formula & space group & system & theory & remark & result \\
\hline
La4Cu2ZnMoO12 & C2/m & - & r2SCAN+U & - & closest Mo–O contact distance 1.80 angstrom; closest Zn–O contact distance 1.83 angstrom; closest Cu–O contact distance 1.84 angstrom; closest La–O contact distance 2.40 angstrom \\
La2CuS4 & P21/c & - & r2SCAN with spin–orbit coupling & - & undoped Seebeck coefficient at 900 K 156 uV/K \\
monoclinic LaSbS$_2$Br$_2$ & P2$_1$/c & - & r2SCAN+rVV10 & - & unit-cell edge length a 8.796 angstrom; b-axis length 9.226 angstrom; lattice parameter c 17.235 angstrom; angle between the a and c axes 104.43 deg \\
rhombohedral Ta$_2$W$_2$C$_3$(10$\bar{1}$7) surface & R$\bar{3}$m & - & r2SCAN meta-GGA & - & surface energy per unit area 1.80 J m-2 \\
triclinic RbZn$_2$(SeO$_3$)$_2$(OH) & P$\bar{1}$ & - & r2SCAN meta-GGA & - & electron density-of-states effective mass 4.7 m_0; effective conduction band density of states (300 K) 2.5e+20 per cm³; spacing of the two lowest CBs 0.03 eV; hole effective mass 6.7 m_0; density of states effective mass of holes 7.0 m_0; effective valence band density of states (300 K) 4.7e+20 per cm³ \\
tetragonal Ta$_2$Mo & I4/mmm & - & r2SCAN meta-GGA & - & 5d-projected electron count per Ta site in the occupied bands 3.9; normalized first moment of the occupied Ta 5d projected density of states about E$_F$ -1.91 eV; 4d-projected electron count per Mo site in the occupied bands 5.4; normalized first moment of the occupied Mo 4d projected density of states about E$_F$ -1.95 eV \\
cubic CrMnFeGe & F$\bar{4}$3m & - & r2SCAN with spin–orbit coupling & - & m$_L$(Cr) with spins along the a direction -0.007 Bohr magnetons; m$_L$(Mn) with spins along the a direction 0.008 Bohr magnetons; m$_L$(Fe) with spins along the a direction -0.014 Bohr magnetons \\
monoclinic TaTiSi$_4$ & P2/c & superlattice with 2/2 periodicity & HSE06 hybrid DFT & - & D(E) averaged from about 0.4 eV below to about 0.4 eV above E$_F$ 0.224 states/eV per atom \\
tetragonal CuWO$_4$ & I4$_1$/a & - & r2SCAN+U & - & largest altermagnetic splitting between spin-up and spin-down bands 0.27 eV; avg. altermagnetic splitting ΔE$_{avg}$ 0.045 eV; altermagnetic (AM) stabilisation energy ΔE = min(E$_{non}$-AM) − min(E$_{AM}$) 0.3 meV per magnetic atom \\
monoclinic NaPbZnCl$_5$ & C2/c & - & r2SCAN+rVV10 & - & E$_{hull}$ 62 meV per atom; cohesive energy 3.12 eV per atom; crystallographic density D$_x$ 3.83 g/cm^3; heat of formation with spin-orbit effects included -1.523 eV per atom \\
trigonal PbMgNpO$_6$ & P$\bar{3}$1c & - & r2SCAN shifted to the HSE06 gap & - & long-wavelength refractive index 2.21; high-frequency dielectric constant 4.87; refractive index n (λ = 589 nm) 2.29; Δn (long-wavelength limit) 0.085; refractive-index anisotropy at 589 nm 0.091; reciprocal dispersive power 19 \\
tetragonal YRhBi$_2$ & I4/mmm & - & r2SCAN+rVV10 & - & single-crystal elastic constant C11 122 GPa; single-crystal elastic constant C12 62.5 GPa; single-crystal elastic constant C13 52.5 GPa; single-crystal elastic constant C33 104 GPa; single-crystal elastic constant C44 17.3 GPa; single-crystal elastic constant C66 42.8 GPa \\
triclinic MnInF$_3$(010) surface & P$\bar{1}$ & top layer F, then In & r2SCAN+U+rVV10 & - & Δz of surface F (positive away from the slab center) -0.20 angstrom \\
cubic CaF$_2$ & Fm$\bar{3}$m & Va$_{\mathrm{Ca}}$–Na$_{\mathrm{Ca}}$ complex & HSE06 hybrid DFT & the host may rearrange around Na_Ca–v_Ca(-1) & net spin magnetic moment m$_s$ at defect charge -1 0 Bohr magnetons \\
monoclinic CsLi$_2$ICl$_2$ & P2$_1$/m & - & r2SCAN+rVV10 & - & E$_{form}$ -1.94 eV per atom \\
Fd-3m YNi2(110) on F-43m AlAs(110) & - & - & r2SCAN+rVV10 & - & shortest film–substrate distance 2.17 angstrom; interface dipole -0.71 eV \\
orthorhombic BaAl$_4$S$_7$ & Pmn2$_1$ & Va$_{\mathrm{Al}}$, Wyck. 4b, frac. coords. 0.25 0.18 0.42 & r2SCAN with HSE06 band edges & - & 300 K emission peak width (FWHM) for capture of a CBM electron by the -2 charge state 0.42 eV \\
Gd$_2$BiO$_2$(001) (I4/mmm)/SrCaGe(001) (Pnma) & - & - & r2SCAN+rVV10 & - & shortest film–substrate distance 2.73 angstrom; interface dipole 2.18 eV \\
orthorhombic Y$_4$AgSe$_3$ & Cmmm & - & r2SCAN meta-GGA & - & DOS at the Fermi level 0.64 per eV per atom \\
tetragonal Ce$_2$Pd$_2$Cd & P4/mbm & - & r2SCAN meta-GGA & - & logarithmic derivative of the magnetic moment with respect to volume 0.76; bulk modulus B 70.9 GPa \\
stannite-type Cu$_2$CdSiTe$_4$ & - & absolute temperature 300 K & r2SCAN+rVV10 & - & heat-carrier mean free path (median) 120 nm; thermal-conductivity-weighted median phonon group velocity 1.9 km/s; median relaxation time of heat-carrying phonons 50 ps \\
tetragonal PaSbTe & P4/nmm & - & r2SCAN+rVV10 & - & Fermi-level DOS including spin-orbit effects 0.49 per eV per atom \\
Hf3N & P6322 & - & r2SCAN meta-GGA & - & L* value 73; color coordinate a* 1; yellowness (b*) -2; CIE 1976 a,b chroma 2 \\
orthorhombic CsC$_2$N$_2$I$_3$ & Pmmn & - & r2SCAN+rVV10 & - & single-crystal elastic constant C11 16.0 GPa; single-crystal elastic constant C12 3.2 GPa; single-crystal elastic constant C13 5.8 GPa; single-crystal elastic constant C22 27.8 GPa; single-crystal elastic constant C23 12.6 GPa; single-crystal elastic constant C33 15.8 GPa \\